Calculated properties

When Al3Ca3NbO14Si2 (P321) is calculated with DFT-r2SCAN, the compliances at 0 K (S11 + S12) is 5.52 1/TPa, the compliances at 0 K (S13) is -1.81 1/TPa and the compliances at 0 K (S33) is 5.45 1/TPa. When stannite Cu2GeTe4Zn is calculated with r²SCAN+rVV10, the compliances at 0 K (S11 + S12) is 14.5 1/TPa, the compliances at 0 K (S13) is -8.49 1/TPa and the compliances at 0 K (S33) is 22.9 1/TPa. When GeSi3 (P-4m2) is calculated with DFT-r2SCAN, the compliances at 0 K (S11 + S12) is 5.78 1/TPa, the compliances at 0 K (S13) is -2.06 1/TPa and the compliances at 0 K (S33) is 7.88 1/TPa. We ran DFT-r2SCAN on CaZn5 (P6/mmm) and found that its compliances at 0 K (S11 + S12) is 6.78 1/TPa, its compliances at 0 K (S13) is -1.40 1/TPa and its compliances at 0 K (S33) is 6.38 1/TPa. We ran DFT-r2SCAN on InVO4 (Cmcm) and found that its compliances at 0 K (S11) is 6.65 1/TPa, its compliances at 0 K (S22) is 12.5 1/TPa, its compliances at 0 K (S33) is 8.50 1/TPa, its compliances at 0 K (S12) is -3.39 1/TPa, its compliances at 0 K (S13) is -2.47 1/TPa and its compliances at 0 K (S23) is -1.72 1/TPa. We ran DFT-r2SCAN on Ba4IrO6 (R-3c) and found that its compliances at 0 K (S11 + S12) is 6.29 1/TPa, its compliances at 0 K (S13) is -1.98 1/TPa and its compliances at 0 K (S33) is 7.13 1/TPa.